Simulation summary

DFT-r2SCAN gives a disordered solid solution of CrxMn1−xB4 (x = 0.5) (#58) a mean sizes of spin moments in atomic spheres (Cr) of 0.26 μB and a mean sizes of spin moments in atomic spheres (Mn) of 0.64 μB.

DFT-r2SCAN gives a disordered solid solution of ZrVxMn1−xP (x = 0.75) (#62) a mean sizes of spin moments in atomic spheres (Zr) of 0.06 μB, a mean sizes of spin moments in atomic spheres (V) of 0.58 μB and a mean sizes of spin moments in atomic spheres (Mn) of 2.97 μB.

DFT-r2SCAN predicts that a disordered solid solution of Ni1−xCux (x = 0.254) (#225) has a mean sizes of spin moments in atomic spheres (Ni) of 0.70 μB.

r2SCAN+U predicts that a random alloy of Ca0.2Sr0.8Ni4O8 (R-3m) has a mean sizes of spin moments in atomic spheres (Ni) of 0.43 μB.

DFT-r2SCAN predicts that a disordered solid solution of Cu3V0.5As1.5O8 (#2) has a mean sizes of spin moments in atomic spheres (Cu) of 0.67 μB.

DFT-r2SCAN gives a disordered solid solution of Cu3Sb0.75Fe0.25S4 (#121) a mean sizes of spin moments in atomic spheres (Fe) of 3.34 μB.

DFT-r2SCAN predicts that a disordered solid solution of RhIn1−xMnx (x = 0.75) (#221) has a mean sizes of spin moments in atomic spheres (Rh) of 0.14 μB and a mean sizes of spin moments in atomic spheres (Mn) of 3.95 μB.

r2SCAN+U predicts that a random alloy of V0.375Ti0.625O2 (Pmma) (remark: The cell didn't keep the structure that is given, since the atoms of one kind of site moved 0.10 Å together, so its values are those of a distorted form) has a mean sizes of spin moments in atomic spheres (V) of 0.80 μB.

r2SCAN+U predicts that a disordered solid solution of LuVxCr1−xO3 (x = 0.75) (#62) has a mean sizes of spin moments in atomic spheres (V) of 1.51 μB and a mean sizes of spin moments in atomic spheres (Cr) of 2.43 μB.

DFT-r2SCAN predicts that a disordered solid solution of Ni3Pt0.75Al0.25 (#221) has a mean sizes of spin moments in atomic spheres (Ni) of 0.74 μB and a mean sizes of spin moments in atomic spheres (Pt) of 0.31 μB.

r2SCAN+rVV10 gives a disordered solid solution of (BixCr1−x)2Te3 (x = 0.875) (#166) a mean sizes of spin moments in atomic spheres (Cr) of 3.24 μB.

r2SCAN+rVV10 gives a disordered solid solution of MgxMn1−xTe (x = 0.938) (#186) a mean sizes of spin moments in atomic spheres (Mn) of 4.41 μB.